tetragonal Ni2La2BaO7 (No. 139); r2SCAN+rVV10 (remark: the magnetic order is undecided); maximum atomic magnetic moment μ_max: 1.02 μ_B; μ_0M: 0.15 T; Fermi-level spin polarization magnitude: 100 %; energy of the lowest non-ferromagnetic order relative to the ferromagnetic state: 0.0 meV per magnetic atom